First-principles data

Formula	Theory	Result
I4/mmm Gd2BiO2(101) on P21/m MoTe2(001)	r2SCAN+rVV10	work of separation 0.709 J/m²; shortest distance across 3.01 Å; contact potential -2.76 eV
cubic KCl(100)/tetragonal AgGaTe₂(110), lattice match 2	r2SCAN+rVV10	work of separation 0.183 J/m²; shortest distance across 2.34 Å; interface dipole -0.962 eV